Calculated properties

According to r2SCAN, with independent particles, orthorhombic Y-Cd-In compound Y6CdIn5 in Immm, orthorhombic has a film extinction coefficient at 248 nm of 1.85 and a film RI at 248 nm of 1.47.

According to r2SCAN, with independent particles, tetragonal La-Ag-Hg compound LaAgHg5 in P4/mmm, tetragonal has a film extinction coefficient at 248 nm of 1.77 and a film RI at 248 nm of 1.16.